Calculations on Cu2TcI6 (R-3) with r2SCAN+rVV10 yield an energy above hull of 27 meV/atom, a cohesive energy of 2.81 eV/atom, a density of 5.74 g/cm³ and a formation energy with spin-orbit coupling of -0.172 eV/atom.
Calculations on CdI2-type zirconium ditelluride with PBEsol with spin–orbit coupling yield a superconducting gap of 0.019 meV, a London penetration depth of 78 nm, a coherence length of 3900 nm, a Sommerfeld coefficient with phonon enhancement of 3.8 mJ/(K² mol of formula units), a states of both spins at Fermi level of 0.40 per eV per atom and a plasma energy of 3.0 eV.
With r2SCAN meta-GGA, we obtain for CsRb2BO3 (Pmmn) an electrons per atom (filled shells, Cs 5p) of 5.9, a band centre from the valence band top (filled shells, Cs 5p) of -8.42 eV, an electrons per atom (filled shells, Rb 4p) of 5.9, a band centre from the valence band top (filled shells, Rb 4p) of -10.66 eV, an electrons per atom (filled shells, B 2p) of 1.1 and a band centre from the valence band top (filled shells, B 2p) of -3.60 eV.
With r2SCAN meta-GGA, we obtain for Zr2TiPtN (P4/mmm) a volume of 16.0 Å³ per atom.
Calculations on Mg2Ga2S2Se3 (P-3m1) with r2SCAN+D3(BJ) yield a lowest optical phonon at the zone centre (negative if imaginary) of 34.59 cm⁻¹.
With MACE-MPA-0 (machine-learned potential), we obtain for Ba3HfSnO7 (I4mm) a lowest optical phonon at the zone centre (negative if imaginary) of 63.07 cm⁻¹.
Calculations on barium calcium tungstate (R-3) with r2SCAN meta-GGA yield a mean electron mass of 0.90 electron masses.
Calculations on Sc3MoN4 (P2/c) with r2SCANh yield a calculated least direct gap of 1.45 eV, a calculated band gap with spin-orbit coupling of 1.29 eV, a density of 5.46 g/cm³ and an energy above competing phases of -15 meV/atom.
Calculations on La2FeIr2 (Immm) with r2SCAN meta-GGA yield an electrons per atom (filled shells, La 5d) of 2.2, a band centre from the Fermi level (filled shells, La 5d) of -2.65 eV, an electrons per atom (filled shells, La 4f) of 0.2, a band centre from the Fermi level (filled shells, La 4f) of -2.13 eV, an electrons per atom (filled shells, Fe 3d) of 6.5 and a band centre from the Fermi level (filled shells, Fe 3d) of -3.35 eV.
With HSE06 hybrid DFT, we obtain for CrWSb4 (I422) a net moment of 0.57 μB per atom.
When CrOCl (Pmmn) is measured, the formation enthalpy is -139 kcal/mol. With r2SCAN+U+rVV10, we obtain for chromium(III) oxychloride (Pmmn) an energy of formation of -1.94 eV per atom.
With r2SCAN meta-GGA, we obtain for CaGaSn2 (P4/mmm) a permittivity at 633 nm (ε1) of -26 and a permittivity at 633 nm (ε2) of 26.
Calculations on Mg3Ag2Ga2 (Immm) with r2SCAN meta-GGA yield a shear modulus of 27.6 GPa, a Young's modulus of 72.5 GPa, a Poisson ratio of 0.32, a density of 5.53 g/cm³, a hydrostatic bulk modulus of 63.2 GPa and a universal anisotropy index of 0.96.
With r2SCAN+U, we obtain for a neutral O vacancy in LiCaMg4Cr4Si5O20(AsO4) (C2) (O-rich) a defect formation energy of 2.82 eV.
With r2SCAN+rVV10, we obtain for La2YCuTe5 (Cmc2_1) a gap slope with pressure of -29.7 meV/GPa, a calculated gap slope with log volume of 1.63 eV, a calculated least direct gap slope with log volume of 1.63 eV and a hydrostatic bulk modulus of 54.9 GPa.
Calculations on the neutral point defect Au(Nb) in NbCo4Au (F-43m) (24-atom cell, from the pure elements) with r2SCAN+rVV10 (remark: doubtful: it includes the strain energy of another functional's geometry) yield a defect formation energy of 1.06 eV.